* Ba2CuO2F2 (I4/mmm): WC cell volume V (14 atoms) 220.7 Å³
* Ru2Ni4Al2C (P4/mmm): SCAN+rVV10 cell volume V 102.1 Å³, number of formula units Z 1, volume per atom 11.35 Å³
* RuAgCu2 (P4/mmm): MACE-MPA-0 (machine-learned potential) cell volume V 55.89 Å³, number of atoms in the cell 4
* Hg6AsP3Cl4 (No. 1): r2SCAN+D3(BJ) cell volume V 380.2 Å³, number of atoms in the cell 14, volume per atom 27.16 Å³
* ordered AlAs0.5Sb0.5 (No. 156): DFT-PBEsol cell volume V 104.1 Å³, number of atoms in the cell 4
* Pd3Ga2B (Pmm2): DFT-r2SCAN cell volume V 83.33 Å³, number of atoms in the cell 6
* C7H10O5 (No. 4): r2SCAN+D3(BJ) cell volume V (44 atoms) 382.1 Å³
* PbTaF7 (No. 11): PBE0 cell volume V 251.1 Å³, number of formula units Z 2